First-principles data

r2SCAN run on Co5Pt6Si (space group P-3m1) finished: density = 15.34 g/cm^3, energy relative to competing phases = 126 meV per atom, energy of cohesion = 5.37 eV/atom, Fermi-level density of states = 0.57 per eV per atom
r2SCAN run on sillimanite-type LiZn(SO4)F finished: m*h,b = 0.93 m_e, m*h,a = 3.0 m_e, hole effective mass along c = 7.2 m_e
HSE06 run on I-Cu2WS4 (space group I-42m), W_S finished: (+2/+1) double donor level below the conduction band = 1.81 eV, (+1/0) donor level above the valence band = 1.16 eV, (+1/0) donor level below the conduction band = 1.17 eV, (0/-1) acceptor level above the valence band = 1.75 eV, (0/-1) acceptor level below the conduction band = 0.57 eV, (-1/-2) double acceptor level above the valence band = 2.31 eV
r2SCAN run on Tl2PbZnF6 (space group R-3) finished: nearest-neighbour bond length d(Zn–F) = 2.04 Å, nearest-neighbour bond length d(Pb–F) = 2.44 Å, nearest-neighbour bond length d(Tl–F) = 2.81 Å
r²SCAN+D3(BJ) run on (010) AgCdGaTe3 surface (space group Cm), 4.4 Å film finished: E_vac − E_CBM = 3.2 eV
r2SCAN run on ordered SrIn0.2Ga0.8 (space group P4/mmm) finished: magnetic moment per atom = 0.0 μB per atom
r2SCAN run on TiCo2Zn (space group P4/mmm) finished: maximum sphere-projected spin moment = 1.21 μB
r2SCAN run on Cu3TaS2Te2 (space group Cmm2), +3% uniaxial strain along [010], other dimensions held finished: calculated E_gap = 1.4 eV
HSE06 run on Ca3Ni2Zn2Sb4 (space group P-3m1), neutral Sb vacancy (4-fold site), 33-atom cell, from the pure elements (remark: doubtful: it includes the strain energy of another functional's geometry) finished: energy of formation = 1.4 eV
r2SCAN run on Hf4PdGa (space group P4/mcc) finished: Hf-site Vzz = 9.45 ×10²¹ V/m², Hf-site field-gradient asymmetry parameter = 0.29, unsigned quadrupole coupling constant (QCC) of Hf = 770 MHz, Hf NQR frequency ν_NQR (highest line) = 164 MHz, Pd-site Vzz = -5.76 ×10²¹ V/m², Pd-site field-gradient asymmetry parameter = 0.00
r²SCAN+rVV10 run on CsAuCl2 (space group R-3m) finished: E_hull = 167 meV per atom, energy of cohesion = 3.05 eV/atom, density = 3.53 g/cm^3, formation energy with SOC = -1.227 eV/atom
r²SCAN and r²SCAN+rVV10 run on AgIn3Se5 (space group P1) (remark: signs depend on the cell's orientation) finished: linear EO (Pockels) coefficient r22 = -0.66 pm/V, linear EO (Pockels) coefficient r12 = 0.58 pm/V, linear EO (Pockels) coefficient r33 = -0.37 pm/V, linear EO (Pockels) coefficient r11 = -0.21 pm/V, linear EO (Pockels) coefficient r43 = -0.19 pm/V, linear EO (Pockels) coefficient r32 = -0.15 pm/V
r2SCAN run on PdPt12Sn3 (space group P4/mmm) finished: unscreened free-carrier plasma energy ħω_p = 3.15 eV, smallest principal Drude plasma energy ħω_p = 1.98 eV, energy of the lowest plasmon mode = 23.10 eV, −Re(ε)/Im(ε) at a wavelength of 633 nm = 0.07, absorptance averaged over the solar spectrum in the opaque limit = 38 %, T_lum (film thickness 10 nm) = 16 %
r2SCAN run on VCo6Ga (space group P4/mmm) finished: K0 = 145 GPa
r²SCAN with HSE06 band edges run on beta-Si3N4, Er_Si finished: number of unpaired electrons outside 4f shells in charge state 0 = 1, number of unpaired electrons outside 4f shells in charge state -1 = 0.00
r2SCAN run on LiGeTaO5 (space group P2_1/c) finished: E_hull = 5 meV per atom, energy of cohesion = 5.97 eV/atom, density = 5.63 g/cm^3, formation energy with SOC = -2.516 eV/atom